Simulation summary

r2SCAN predicts that KBe2B3O7 (Pmn21, no. 31) has an energy above the hull (EAH) of 23 meV atom⁻¹, a cohesion energy of 6.30 eV atom⁻¹ and a crystal density of 2.30 g cm⁻³. r2SCAN predicts that BaO (barium monoxide) (P63/mmc, no. 194) has an energy above the hull (EAH) of 10 meV atom⁻¹, a cohesion energy of 5.19 eV atom⁻¹ and a crystal density of 6.05 g cm⁻³. Measurements on BaO (Fm-3m) find a cohesive energy of 5.09 eV per atom. Measurements on BaO (rock salt, Fm-3m) find a density of 5.992 g/cm³ (298 K, X-ray density). r2SCAN gives LuIn(BO3)2 (R-3) an energy above the hull (EAH) of 6 meV atom⁻¹, a cohesion energy of 6.42 eV atom⁻¹ and a crystal density of 6.22 g cm⁻³. r2SCAN gives ZnTiO3 (zinc metatitanate) (Cmc21, no. 36) an energy above the hull (EAH) of 69 meV atom⁻¹, a cohesion energy of 5.53 eV atom⁻¹ and a crystal density of 5.08 g cm⁻³. As measured, ZnTiO3 (R-3) has a density of 5.16 g/cm³. r²SCAN+U+rVV10 gives VMnRbCl6 (C2, no. 5) an energy above the hull (EAH) of 25 meV atom⁻¹ and a crystal density of 2.63 g cm⁻³. r²SCAN+rVV10 predicts that Ba2HgNpS6 (P21/c) has an energy above the hull (EAH) of 119 meV atom⁻¹, a cohesion energy of 4.39 eV atom⁻¹, a crystal density of 5.63 g cm⁻³ and a formation energy E_f calculated with spin–orbit coupling (SOC) of -1.553 eV atom⁻¹. r²SCAN+rVV10 gives Sc2Te3 (scandium(III) telluride) (R-3m, no. 166) an energy above the hull (EAH) of 58 meV atom⁻¹, a cohesion energy of 4.57 eV atom⁻¹, a crystal density of 5.24 g cm⁻³ and a formation energy E_f calculated with spin–orbit coupling (SOC) of -1.375 eV atom⁻¹. When Sc2Te3 (hexagonal) is measured, the density is 5.29 g/cm³ (298 K). When Sc2Te3 (phase not stated) is measured, the cohesive energy is 4.38 eV per atom (heats of formation). r2SCAN gives beta-zinc orthoarsenite an energy above the hull (EAH) of 0.0 meV atom⁻¹, a cohesion energy of 3.99 eV atom⁻¹ and a crystal density of 4.33 g cm⁻³. In the lab, Zn3As2O6 (reinerite, Pbam) shows a density of 4.28 g/cm³ (calculated from X-ray cell). r²SCAN+U predicts that CuAgF3 (C2/c, no. 15) has an energy above the hull (EAH) of 1 meV atom⁻¹ and a crystal density of 6.12 g cm⁻³. r2SCAN predicts that YSe3O9 (Cc, no. 9) has an energy above the hull (EAH) of 127 meV atom⁻¹, a cohesion energy of 4.11 eV atom⁻¹ and a crystal density of 3.36 g cm⁻³. r²SCAN+rVV10 predicts that C3H5CdCl3N2 (C2/c, no. 15) has an energy above the hull (EAH) of 194 meV atom⁻¹, a cohesion energy of 4.01 eV atom⁻¹ and a crystal density of 2.49 g cm⁻³. r²SCAN+U+rVV10 gives Fe3Br8 (C2/m, no. 12) an energy above the hull (EAH) of 45 meV atom⁻¹ and a crystal density of 4.10 g cm⁻³. r²SCAN+rVV10 gives Sc7CoBr12 (R-3, no. 148) an energy above the hull (EAH) of 0.0 meV atom⁻¹, a cohesion energy of 4.30 eV atom⁻¹ and a crystal density of 4.23 g cm⁻³. r2SCAN predicts that La2SnO2S3 (Pnma) has an energy above the hull (EAH) of 0.0 meV atom⁻¹, a cohesion energy of 5.58 eV atom⁻¹, a crystal density of 5.24 g cm⁻³ and a formation energy E_f calculated with spin–orbit coupling (SOC) of -2.371 eV atom⁻¹. Experiment gives La2SnO2S3 (orthorhombic) a density of 5.37 g/cm³ (single crystal, calculated from lattice parameters). r2SCAN predicts that ZnMgCaF6 (P-31c, no. 163) has an energy above the hull (EAH) of 21 meV atom⁻¹, a cohesion energy of 4.71 eV atom⁻¹ and a crystal density of 3.54 g cm⁻³. r²SCAN+rVV10 predicts that KCaInSe3 (Cmcm) has an energy above the hull (EAH) of 62 meV atom⁻¹, a cohesion energy of 3.77 eV atom⁻¹ and a crystal density of 4.02 g cm⁻³.